Calculated properties

LaSm$_3$N$_4$ in No. 221 by r2SCAN+SOC (remark: another spin order may be lower) => magnetic moment 14.95 μB/formula unit
Ba$_2$Cu$_2$HfS$_5$ in No. 12 by r²SCAN => magnetic moment per formula unit 0.00 μB
gamma′-Ni$_3$Al in No. 221 by HSE06 => magnetic moment 1.20 μB/formula unit
TaMnPb$_2$Si$_2$ in No. 12 by SCAN (remark: another spin order may be lower) => net magnetic moment 3.54 μB/formula unit
Fe$_2$Co$_3$PtNi$_2$ in No. 25 by OFR2 (remark: another spin order may be lower) => total magnetization 12.45 μB per formula unit
Ru<sub>2</sub>PrP<sub>2</sub> in I4/mmm by OFR2 (remark: other calculations of this phase find no net moment) => total magnetic moment 2.21 μB per formula unit
Ta$_3$Si$_4$ in No. 139 by r²SCAN => magnetic moment 0.00 μB per formula unit
Zr$_3$Rh$_7$Si$_4$ in No. 12 by r²SCAN => net magnetic moment 0.00 μB per formula unit